Computed values

According to r2SCAN, SiMgON glass (23.8 at.% Si, 18.7 at.% Mg, 40.3 at.% O and 17.3 at.% N) (remark: a learned potential made the glass) has a ΔE_form of -2.324 eV atom⁻¹. According to r2SCAN+rVV10, cubic Sr3LaP3 (strontium lanthanum phosphide) (No. 198) (evaluated at temperature T = 300 K) has a median mean free path Λ of thermal energy carriers of 29 nm, a thermal-conductivity-weighted median phonon group velocity of 2.2 km/s and a median relaxation time of heat-carrying phonons of 10 ps. At the r2SCAN level, cubic Ti-Fe-In compound TiFe4In (No. 216) shows a magnetization of 1.08 T and a spin polarisation P(EF) of -21 %. At the r2SCAN level, BaAlGe (P63/mmc) shows a bulk modulus K of 48 GPa. At the HSE06 level, tetragonal BaAuInGe2 (barium gold indium germanide) (No. 107) shows a mean atomic volume of 24.6 Å^3/atom. According to r2SCAN, RbKAs2O6 (C2/c) has an average atomic basin volume of rubidium from Bader analysis of 25.1 Å^3, an average atomic basin volume of potassium from Bader analysis of 18.8 Å^3, an average atomic basin volume of arsenic from Bader analysis of 8.6 Å^3 and an average atomic basin volume of oxygen from Bader analysis of 17.7 Å^3. According to r2SCAN, monoclinic zinc arsenate (No. 15) has a ΔHf of -1.52 eV atom⁻¹. According to r2SCAN+rVV10, monoclinic KAgHgBr4 (potassium silver mercury bromide) (No. 11) has an E_above_hull of 56 meV atom⁻¹, an atomisation energy per atom of 2.42 eV atom⁻¹, a theoretical density of 5.20 g/cm³ and a formation enthalpy with spin-orbit coupling of -0.877 eV atom⁻¹.